| compound | space group | theory | K0 [GPa] |
|---|---|---|---|
| orthorhombic Ti-Pd-Cu compound Ti4PdCu | Cmmm | r2SCAN meta-GGA | 142 |
| orthorhombic Sc-Fe-Zn compound ScFeZn | Imma | r2SCAN meta-GGA | 96 |
| trigonal KNaZn2Sb2 (potassium sodium zinc antimonide) | P-3m1 | SOGGA | 28 |
| orthorhombic MgBe2Te3 (magnesium beryllium telluride) | Cmc2_1 | r2SCAN meta-GGA | 51 |
| trigonal Mg2Ca3As2Te2 | P-3m1 | r²SCAN+rVV10 | 49 |
| tetragonal Y2Sc2CSn2 | I4/mmm | DFT (PBEsol) | 82 |
| SrV2O5 | Pmmn | r²SCAN+U | 71 |
| Au2O(SeO3)2 | Pba2 | r²SCAN+rVV10 | 43 |
| trigonal AgScSe2 (silver scandium selenide) | P-3m1 | r2SCAN meta-GGA | 69 |
| monoclinic Zn3Be2SSe4 | Cm | DFT (PBEsol) | 72 |
| tetragonal B2CTe | I-42d | r2SCAN meta-GGA | 170 |
| orthorhombic Sr-La-Ru compound SrLa3Ru | Cmmm | r2SCAN meta-GGA | 28 |
| tetragonal ZnBeO2 (zinc beryllium oxide) | I-42d | r2SCAN meta-GGA | 183 |
| hexagonal InZr3N2 (indium zirconium nitride) | P6_3/mmc | r2SCAN meta-GGA | 169 |
| orthorhombic Pt3Ge2 (platinum germanide) | Pnma | r2SCAN meta-GGA | 186 |
| rhombohedral Zr2Te3 (zirconium telluride) | R-3 | r2SCAN meta-GGA | 54 |